trigonal ScTlTeO$_{6}$ (P321)
functional: r2SCAN
volume of the unit cell (Z = 3): 341.8 Å³
volume per atom: 12.66 Å³

tetragonal SnFeRuZr (P4$_{2}$/mmc)
functional: r2SCAN
cell volume V: 127.1 Å³
number of formula units Z: 2

Cs2Bi2GeTe5 (R3m)
functional: r2SCAN+rVV10
unit-cell volume (hexagonal axes, 30 atoms): 1119 Å³

hexagonal BaLiSb (P6$_{3}$/mmc)
functional: r2SCAN+rVV10
unit cell volume (Z = 2): 190.2 Å³

BaAs2 (C2/c)
functional: OFR2
cell volume: 334.2 Å³
number of formula units Z: 4

monoclinic Pb$_{2}$SnZn$_{3}$As$_{3}$Sb$_{3}$ (Cm)
functional: PET-MAD-S 1.6 (machine-learned potential)
cell volume V: 696.1 Å³
number of formula units Z: 2

BaSrSbI (R3m)
functional: r2SCAN
unit cell volume (hexagonal axes, 12 atoms): 520.1 Å³

monoclinic ZrCu$_{2}$Ba$_{2}$S$_{5}$ (C2/m)
functional: r2SCAN+rVV10
cell volume: 438.4 Å³
number of formula units Z: 2
volume per atom: 21.92 Å³

rhombohedral Hg$_{3}$CdSeTe$_{3}$ (R3m)
functional: PET-MAD-S 1.6 (machine-learned potential)
cell volume V (hexagonal axes): 814.5 Å³
number of formula units Z: 3
volume per atom: 33.94 Å³

monoclinic Hg$_{3}$Cs$_{2}$I$_{8}$ (Cm)
functional: r2SCAN+rVV10
unit cell volume (Z = 2): 1159 Å³

monoclinic Al$_{2}$Au$_{2}$SeS$_{3}$ (C2)
functional: optB88-vdW
conventional cell volume: 349.7 Å³
number of formula units Z: 2
volume per atom: 21.86 Å³

triclinic Ce$_{6}$Si$_{4}$S$_{17}$ (P-1)
functional: PBE+D3
unit-cell volume: 1230 Å³
number of formula units Z: 2

tetragonal Zn$_{2}$Ni$_{5}$Ge (I4/mmm)
functional: r2SCAN
unit cell volume: 181.1 Å³
number of formula units Z: 2
volume per atom: 11.32 Å³

monoclinic C$_{7}$H$_{4}$Cl$_{2}$O (P2$_{1}$)
functional: LDA
unit-cell volume (Z = 2): 312.3 Å³

cubic Pb$_{3}$La (Pm-3m)
functional: PBEsol
conventional cell volume: 116.1 Å³
number of atoms in the cell: 4
volume per atom: 29.03 Å³

trigonal BiGaO$_{4}$ (P3$_{1}$21)
functional: PBE
cell volume (18 atoms): 304.8 Å³

monoclinic Al$_{2}$CuS$_{3}$I (Cm)
functional: PBEsol
cell volume (Z = 2): 304.4 Å³

ZnTe (F-43m)
functional: optB86b-vdW
unit cell volume (Z = 4): 229.9 Å³
volume per atom: 28.74 Å³

monoclinic GaP$_{3}$O$_{9}$ (gallium metaphosphate) (Cc)
functional: MACE-MPA-0+D3(BJ) (machine-learned potential)
volume of the unit cell (52 atoms): 633.4 Å³

tetragonal Ru$_{4}$CaSrAs$_{4}$ (P4/mmm)
functional: r2SCAN
cell volume V: 189.9 Å³
number of formula units Z: 1

CuAlO2 (P4mm)
functional: MACE-MPA-0 (machine-learned potential)
unit cell volume: 46.34 Å³
number of formula units Z: 1

rhombohedral Al$_{7}$P$_{4}$Sb$_{3}$ (R3m)
functional: r2SCAN
unit cell volume (hexagonal axes, Z = 3): 1013 Å³

Ho3Cu7Si4 (C2/m)
functional: r2SCAN
unit cell volume: 428.7 Å³
number of formula units Z: 2

hexagonal Au$_{3}$PdNi$_{8}$ (P-6m2)
functional: optPBE-vdW
conventional cell volume: 162.5 Å³
number of atoms in the cell: 12